Formula  Symmetry  Functional  Result
MgTh  P4/nmm  GGA-PBEsol  volume of the conventional unit cell (4 atoms) 108.9 Å³
Cr2LiO5  C2/c  r2SCAN+U  volume of the conventional unit cell 365.1 Å³; number of formula units Z 4
zirconium(IV) selenide  Cmc21  SCAN+rVV10  volume of the conventional unit cell (12 atoms) 313.9 Å³; volume per atom 26.16 Å³
Ca4SrO5  C2/m  r2SCAN+rVV10  volume of the conventional unit cell 285.8 Å³; number of formula units Z 2
NbTaN2  Pmm2  PET-OMat-S (machine-learned potential)  volume of the conventional unit cell 88.27 Å³; number of formula units Z 2; volume per atom 11.03 Å³
Ba2Sb2Te5  P212121  HSEsol  volume of the conventional unit cell (36 atoms) 1275 Å³
Al2NiCo  Fm-3m  GGA-PBE  volume of the conventional unit cell (16 atoms) 190.9 Å³
C14 Laves phase Mg2Dy  -  GGA-PBE  volume of the conventional unit cell (Z = 4) 310.7 Å³
SnHfO4  P-4m2  LDA+U  volume of the conventional unit cell (6 atoms) 65.23 Å³
GaBiO3  R-3c  revPBE  volume of the conventional unit cell (hexagonal axes) 368.6 Å³; number of atoms in the cell 30
Sc3NO3  R-3m  MACE-MPA-0 (machine-learned potential)  volume of the conventional unit cell (hexagonal axes, 42 atoms) 528.6 Å³
GeSi5  C2/m  GFN1-xTB (tight binding)  volume of the conventional unit cell 537.7 Å³; number of atoms in the cell 24